Calculated properties

Formula, Space group, Functional, Result
orthorhombic Fe2OF3, #74, r²SCAN+U, shear modulus 46.8 GPa; Young's modulus E 126 GPa; Poisson's ratio ν 0.34; ρ 4.41 g cm⁻³; bulk modulus B 131 GPa; Ranganathan–Ostoja-Starzewski anisotropy index 1.3
Sc2Pt4GaSn, Amm2, r2SCAN meta-GGA, shear modulus 49.6 GPa; Young's modulus E 134 GPa; Poisson's ratio ν 0.35; ρ 12.5 g cm⁻³; bulk modulus B 144 GPa; Ranganathan–Ostoja-Starzewski anisotropy index 1.0
tetragonal K2Ga3, #139, r2SCAN meta-GGA, shear modulus 20.4 GPa; Young's modulus E 48.7 GPa; Poisson's ratio ν 0.19; ρ 3.49 g cm⁻³; bulk modulus B 25.2 GPa; Ranganathan–Ostoja-Starzewski anisotropy index 0.92
hexagonal CaCoOSe, #186, r²SCAN+rVV10, shear modulus 33 GPa; Young's modulus E 87 GPa